LDA run on monoclinic SnGe3O4 in Pm finished: unit cell volume = 121.8 Å³, number of atoms in the cell = 8
r2SCAN+rVV10 run on orthorhombic Ba2RhSb2 in Ibam finished: conventional cell volume (20 atoms) = 693.0 Å³
PBEsol run on orthorhombic V2Sn in Cmcm finished: volume of the unit cell = 184.9 Å³, number of atoms in the cell = 12, volume per atom = 15.41 Å³
rSCAN run on tetragonal SrSnO3 in I4/mcm finished: unit-cell volume = 264.4 Å³, number of formula units Z = 4
PET-OMat-S (machine-learned potential) run on α-gallium(III) oxide finished: conventional cell volume (hexagonal axes) = 303.0 Å³, number of atoms in the cell = 30
SevenNet-l3i5 (machine-learned potential) run on orthorhombic In3PAs2 in Pmm2 finished: unit cell volume (12 atoms) = 343.0 Å³
r2SCAN+rVV10 run on KNaBe2F6 in Cm finished: cell volume V (20 atoms) = 261.8 Å³, volume per atom = 13.09 Å³
PBEsol run on tetragonal LaSc2InN in P4/mmm finished: unit cell volume = 102.5 Å³, number of formula units Z = 1
MACE-MPA-0 (machine-learned potential) run on trigonal YIrCoO6 in P312 (remark: not the ground state) finished: volume of the unit cell (9 atoms) = 109.5 Å³, volume per atom = 12.17 Å³
r2SCAN run on monoclinic Cs2BaCd2O4 in C2/m finished: conventional cell volume (18 atoms) = 407.2 Å³
r2SCAN run on hexagonal Li3VO4 (lithium orthovanadate) in P6_3mc finished: cell volume V = 167.2 Å³, number of formula units Z = 2
GFN1-xTB (tight binding) run on diamond-cubic Ge in Fd-3m finished: unit cell volume (8 atoms) = 195.0 Å³
r2SCAN run on Tl2NiSbO5 in P1 finished: cell volume V (Z = 2) = 284.6 Å³, volume per atom = 15.81 Å³
HSE06 run on monoclinic ZrMoSn2S8 in C2/m finished: unit-cell volume (Z = 2) = 557.5 Å³
r2SCAN run on cubic Cs2NaAlH6 in Fm-3m finished: unit cell volume = 634.1 Å³, number of formula units Z = 4
PET-OMat-S (machine-learned potential) run on orthorhombic Ni2CuAg in Amm2 finished: volume of the conventional unit cell (Z = 4) = 203.2 Å³
r2SCAN run on orthorhombic InGaN2 in C222 finished: unit-cell volume = 1388 Å³, number of atoms in the cell = 104, volume per atom = 13.35 Å³
MACE-MPA-0 (machine-learned potential) run on rhombohedral LuOF (lutetium oxyfluoride) in R-3m finished: volume of the conventional unit cell (hexagonal axes, 18 atoms) = 223.3 Å³
r2SCAN run on orthorhombic TiTaSi in Fddd finished: unit cell volume (Z = 16) = 757.0 Å³
r2SCAN+rVV10 run on orthorhombic AuScSnSe3 in Pnma finished: unit cell volume = 590.6 Å³, number of formula units Z = 4
HSE12 run on tetragonal Zn8Ge in I4/mmm finished: unit cell volume (Z = 2) = 282.2 Å³
r2SCAN+rVV10 run on monoclinic Y(NO3)3 (yttrium nitrate) in P2_1/c finished: unit cell volume (52 atoms) = 633.9 Å³
PET-MAD-S 1.6 (machine-learned potential) run on hexagonal GaInO3 in P6_3/mmc finished: unit cell volume = 114.9 Å³, number of formula units Z = 2
r2SCAN run on tetragonal SrAg4As2 in P4_2/mnm finished: conventional cell volume (Z = 2) = 288.7 Å³, volume per atom = 20.62 Å³